Simulation summary

- half-Heusler hafnium nickel tin: BLYP unit cell volume (12 atoms) 238.1 Å³
- Ti3Fe2Ga3 (space group P-62m): PBEsol unit cell volume 111.7 Å³, number of formula units Z 1, volume per atom 13.96 Å³
- Ruddlesden-Popper Ba2SnO4 (space group I4/mmm): LDA unit cell volume 224.2 Å³, number of formula units Z 2, volume per atom 16.01 Å³
- Sc2GaAlO6 (space group R-3): PBEsol unit cell volume (hexagonal axes) 306.4 Å³, number of formula units Z 3